Calculated properties

compound, symmetry, case, functional, volume [Å³/atom]
La₃YSc₂O₆, "C2/m, #12", +1% uniaxial deformation along [001], GGA-PBEsol, 19.5